UIr3 in Pm-3m by DFT-r2SCAN (remark: the magnetic order is undecided) → magnetic moment 0.5 μB/formula unit